Simulation summary

- Y2Mo3O12 (yttrium molybdenum oxide) in Pbcn: r2SCAN crystal density 3.77 g/cm³, energy of cohesion 6.16 eV per atom; vs experiment: Y2Mo3O12 (tetragonal, P-421m): density = 4.79 g/cm³
- KFeH4P4O14 in P-1: r2SCAN+U+rVV10 and HSE06 static dielectric constant ε0 6.0
- ordered Hf0.5Ti0.5Se2 in P2/m, p-type carriers: r2SCAN with spin–orbit coupling (remark: The undoped crystal's own electrons and holes change the coefficient by 10 μV/K or more up to 10¹⁹ per cm³ at 300 K, up to 10²⁰ at 600 K and up to 10²⁰ at 900 K, and the second set's often at heavier doping and lower temperature too. Those values hang on the overlap, and on giving electrons and holes the same relaxation time. r2SCAN can close a real gap. HSE06 gives these bands a gap of 0.27 eV) max. power factor/τ (T = 300 K) 5.6 ×10¹⁰ W/(m K² s), max. power factor/τ (T = 600 K) 16 ×10¹⁰ W/(m K² s), max. power factor/τ (T = 900 K) 31 ×10¹⁰ W/(m K² s)
- B2 K2 S7 in C2/c: r2SCAN Frohlich constant for electrons 3.27, polaron binding energy E_pol (electron) 65 meV, hole Fröhlich parameter αh 4.03, binding energy E_pol of a hole polaron 83 meV, average longitudinal optical (LO) phonon energy 19 meV
- Zn5TeSe4 in I-4m2, F on Te's site: r2SCAN with HSE06 band edges zero-phonon line (ZPL) for electron capture at q = 0 1.07 eV, relaxation energy for electron capture in charge state 0 1.00 eV, average phonon energy ⟨ħω⟩ for electron trapping at a defect of charge 0 14 meV, S (Huang–Rhys, lower bound) for e⁻ capture at q = 0 70.3, classical barrier for electron capture by multiphonon emission at a center of charge 0 0.00 eV
- ScTi2Al3 intermetallic in Imma: r2SCAN net spin moment 0.00 μ_B/atom
- CoNi4Ag3 intermetallic in P4mm, -1.5% biaxial strain in the (100) plane: PBEsol+DMFT largest local d moment surviving at long times in the paramagnet 1.549 μ_B, maximum instantaneous local moment of a d shell 1.822 μ_B
- Ba4 N1 Sb2 in I4/mmm: r2SCAN+rVV10 enthalpy of formation -1.10 eV per atom